First-principles data

We ran r²SCAN on a substitutional tungsten impurity at the titanium site (WTi) (site 2 of 3) in Ti4Mo3Al9 in P4/mmm, No. 123 (sublattice concentration 1/8) and found that its cell length a is 5.487 Å, its cell length c is 8.219 Å, its mean dopant–neighbour distance over the 12 closest atoms is 2.780 Å and its relative change in mean atomic volume is -0.151 %.